{"formula": "rhombohedral CeCu3F12Rb2", "sg": "R-3m", "xc": "r²SCAN+U", "unit cell volume (hexagonal axes, Z = 3) [Å³]": 862.4}
{"formula": "monoclinic Br2ClIn", "sg": "C2", "xc": "rVV10", "unit cell volume [Å³]": 482.0, "number of atoms in the cell": 16}
{"formula": "rhombohedral AlO6ScY2", "sg": "R3", "xc": "DFT-PBEsol", "unit cell volume (hexagonal axes, 30 atoms) [Å³]": 360.1}
{"formula": "rhombohedral Ag4CaIn2Zn", "sg": "R-3m", "xc": "DFT-r2SCAN", "unit cell volume (hexagonal axes) [Å³]": 491.0, "number of atoms in the cell": 24, "volume per atom [Å³]": 20.46}
{"formula": "Fe4Ni", "sg": "I4/mmm", "xc": "PET-OMat-S (machine-learned potential)", "unit cell volume [Å³]": 115.4, "number of atoms in the cell": 10}
{"formula": "cassiterite (O2Sn)", "xc": "SCAN", "unit cell volume (Z = 2) [Å³]": 72.31}
{"formula": "rhombohedral CuSeTeY", "sg": "R-3m", "xc": "DFT-PBEsol", "unit cell volume (hexagonal axes, 24 atoms) [Å³]": 636.6}
{"formula": "tetragonal Mo2NO5Sr2", "sg": "P4/mmm", "xc": "DFT-r2SCAN", "unit cell volume (Z = 1) [Å³]": 124.8}
{"formula": "trigonal Cl6CrTlZn", "sg": "P312", "xc": "r²SCAN+U+rVV10", "unit cell volume [Å³]": 236.1, "number of formula units Z": 1}
{"formula": "tetragonal Pt2RhTa3", "sg": "P4/mmm", "xc": "PET-MAD-S 1.6 (machine-learned potential)", "unit cell volume (Z = 1) [Å³]": 95.87, "volume per atom [Å³]": 15.98}
{"formula": "monoclinic BrFIn", "sg": "C2/m", "xc": "r²SCAN+rVV10", "unit cell volume [Å³]": 304.3, "number of formula units Z": 4}
{"formula": "trigonal F2HK3", "sg": "P-3m1", "xc": "DFT (LDA)", "unit cell volume [Å³]": 108.3, "number of formula units Z": 1}
{"formula": "rhombohedral CuSc", "sg": "R-3m", "xc": "PET-MAD-S 1.6 (machine-learned potential)", "unit cell volume (hexagonal axes) [Å³]": 102.3, "number of atoms in the cell": 6}
{"formula": "monoclinic Ge8Mo2NiTi", "sg": "Pm", "xc": "vdW-DF", "unit cell volume [Å³]": 209.9, "number of atoms in the cell": 12, "volume per atom [Å³]": 17.49}
{"formula": "Ba2SrPbO", "sg": "P4/mmm", "xc": "PET-MAD-S 1.6 (machine-learned potential)", "unit cell volume [Å³]": 156.1, "number of atoms in the cell": 5}
{"formula": "Ti4C2SSe", "sg": "P-6m2", "xc": "DFT-r2SCAN", "unit cell volume (8 atoms) [Å³]": 103.5}